First-principles data

ZrOsCoGa (#216)
functional: DFT-r2SCAN
unit cell volume (Z = 4): 236.4 Å³